We ran rVV10 on C8H14O4 (P1) ((010)-plane biaxial strain: -0.5%) and found that its maximum distance from C to its first-shell neighbors is 1.542 Å.